DFT results

Crystal  Space group  Theory  Result
Hf2SrBaO6  P4/mmm  vdW-DF-cx  cell volume 141.9 Å³; number of formula units Z 1; volume per atom 14.20 Å³
InPt2Zr  P4/mmm  DFT (PBEsol)  cell volume 71.44 Å³; number of atoms in the cell 4; volume per atom 17.86 Å³
CGeSi6  Cm  DFT (r2SCAN)  cell volume (Z = 2) 280.9 Å³
Sc3Cu2Si4  C2/m  DFT (r2SCAN)  cell volume 285.8 Å³; number of formula units Z 2
Au2In2B  Immm  PET-MAD-S 1.6 (machine-learned potential)  cell volume 197.4 Å³; number of atoms in the cell 10
ZrHfSi2O8  I-4  MACE-MPA-0+D3(BJ) (machine-learned potential)  cell volume 238.2 Å³; number of formula units Z 2
FeNi2Ge  F-43m  DFT (r2SCAN)  cell volume (Z = 4) 183.7 Å³
NaSbSe2  R-3m  SevenNet-l3i5+D3(BJ) (machine-learned potential)  cell volume (hexagonal axes) 298.8 Å³; number of formula units Z 3
CrMo3N4  C2/m  DFT (PBEsol)  cell volume 149.7 Å³; number of atoms in the cell 16
TiSe2O6  P2_1/c  DFT (PBEsol)  cell volume (Z = 2) 253.3 Å³; volume per atom 14.07 Å³
2H delafossite silver aluminium oxide  -  DFT (PBEsol)  cell volume 87.62 Å³; number of formula units Z 2; volume per atom 10.95 Å³
BiBa2TlO6  C2/m  DFT (r2SCAN)  cell volume 317.4 Å³; number of formula units Z 2
GaInTe2  R-3m  PET-MAD-S 1.6 (machine-learned potential)  cell volume (hexagonal axes) 332.7 Å³; number of formula units Z 3
V2TaHfGe2  P4mm  MACE-MPA-0 (machine-learned potential)  cell volume 95.09 Å³; number of formula units Z 1; volume per atom 15.85 Å³
GaZn4AgOs2  R-3m  PET-MAD-S 1.6 (machine-learned potential)  cell volume (hexagonal axes, 24 atoms) 338.0 Å³
MnRbI3  I4/mcm  DFT (r2SCAN)  cell volume (20 atoms) 761.2 Å³